* FeCu2SiS4 (space group Pmn2_1), T = 300 K: r2SCAN meta-GGA frequency below which phonons contribute 50% of κL in 100 nm grains 52 cm-1, frequency below which phonons contribute 90% of κL in 100 nm grains 96 cm-1
* AlIn5P4As2 (space group P3m1): GGA-PBEsol frequency of the lowest Γ-point optical mode (negative values denote imaginary frequencies) 26.54 cm-1, κl,avg (300 K) 10.91 W/m-K, lattice contribution to the thermal conductivity normal to the c axis at 300 K 12.98 W/m-K, isotropic average of the lattice thermal conductivity tensor at 300 K in the absence of isotopic disorder 10.93 W/m-K
* Cu5Pd3 (space group Cmmm), +2.4% uniaxial deformation along [001], cell otherwise fixed: MEAM (force field) frequency of the lowest Γ-point optical mode (negative values denote imaginary frequencies) 80.41 cm-1
* barium hypomanganate (Ba3Mn2O8) (space group R-3m): r²SCAN+U average spin moment per Mn atom including induced moments 2 μ_B